Formula & Space group & Functional & Result \\
\hline
tetragonal InGa$_2$Te$_4$ & P$\bar{4}$2m, tetragonal & r²SCAN+rVV10 & imaginary part of the interband dielectric function at 0.5 eV 3.2; imaginary part of the interband dielectric function at 0.75 eV 7.5; imaginary part of the interband dielectric function at 1 eV 1.3; imaginary part of the interband dielectric function at 1.25 eV 4.2; imaginary part of the interband dielectric function at 1.5 eV 2.1; imaginary part of the interband dielectric function at 2 eV 2.4 \\
tetragonal Ca$_2$Pd$_3$ZnGe$_4$ & P$\bar{4}$m2, tetragonal & DFT-r2SCAN & imaginary part of the interband dielectric function at 3 eV 6.4; imaginary part of the interband dielectric function at 5 eV 6.9 \\
monoclinic Y$_3$Ga$_4$Al$_2$ & C2/m, monoclinic & DFT-r2SCAN & imaginary part of the interband dielectric function at 3 eV 15; imaginary part of the interband dielectric function at 5 eV 8.2 \\
orthorhombic YMg$_2$Pt & Cmcm, orthorhombic & DFT-r2SCAN & imaginary part of the interband dielectric function at 3 eV 7.4; imaginary part of the interband dielectric function at 5 eV 4.7 \\
tetragonal HfTiMoAl & P4mm, tetragonal & DFT-r2SCAN & imaginary part of the interband dielectric function at 3 eV 23; imaginary part of the interband dielectric function at 5 eV 9.2 \\
tetragonal Ti$_2$Ni$_3$PdAl$_2$ & P$\bar{4}$m2, tetragonal & DFT-r2SCAN & imaginary part of the interband dielectric function at 3 eV 18; imaginary part of the interband dielectric function at 5 eV 6.9 \\
tetragonal SrMg$_2$In$_4$ & I4/mmm, tetragonal & DFT-r2SCAN & imaginary part of the interband dielectric function at 0.5 eV 93; imaginary part of the interband dielectric function at 0.75 eV 67; imaginary part of the interband dielectric function at 1 eV 50; imaginary part of the interband dielectric function at 1.25 eV 34; imaginary part of the interband dielectric function at 1.5 eV 28; imaginary part of the interband dielectric function at 2 eV 26 \\
Ta6NbPd & Cmmm & DFT-r2SCAN & imaginary part of the interband dielectric function at 0.5 eV 133; imaginary part of the interband dielectric function at 0.75 eV 90; imaginary part of the interband dielectric function at 1 eV 67; imaginary part of the interband dielectric function at 1.25 eV 51; imaginary part of the interband dielectric function at 1.5 eV 36; imaginary part of the interband dielectric function at 2 eV 23 \\
orthorhombic Cs$_2$HgGaI$_3$ & Immm, orthorhombic & r²SCAN+rVV10 & imaginary part of the interband dielectric function at 0.5 eV 9.7; imaginary part of the interband dielectric function at 0.75 eV 5.7; imaginary part of the interband dielectric function at 1 eV 3.8; imaginary part of the interband dielectric function at 1.25 eV 2.2; imaginary part of the interband dielectric function at 1.5 eV 1.9; imaginary part of the interband dielectric function at 2 eV 1.2 \\
orthorhombic Sr$_2$Au$_3$As & Fmmm, orthorhombic & DFT-r2SCAN & imaginary part of the interband dielectric function at 3 eV 7.7; imaginary part of the interband dielectric function at 5 eV 5.1 \\
La2Rh2Au3 & C2/m & DFT-r2SCAN & imaginary part of the interband dielectric function at 3 eV 16; imaginary part of the interband dielectric function at 5 eV 8.2 \\
orthorhombic Sr$_3$SnN & Cmmm, orthorhombic & r²SCAN+rVV10 & imaginary part of the interband dielectric function at 0.5 eV 3.8; imaginary part of the interband dielectric function at 0.75 eV 4.3; imaginary part of the interband dielectric function at 1 eV 5.0; imaginary part of the interband dielectric function at 1.25 eV 6.8; imaginary part of the interband dielectric function at 1.5 eV 7.4; imaginary part of the interband dielectric function at 2 eV 9.9 \\